DFT results

PET-OMAD-S (machine-learned potential) run on orthorhombic ordered Cd₀.₂Hg₀.₈Se₀.₂Te₀.₈ (Imm2, #44) finished: compression modulus = 42 GPa
r2SCAN+U run on monoclinic dilithium manganese silicate (Pc, #7), absolute temperature 600 K finished: 50% quantile of the κL-weighted phonon frequency distribution = 70 cm-1, 90% quantile of the κL-weighted phonon frequency distribution = 137 cm-1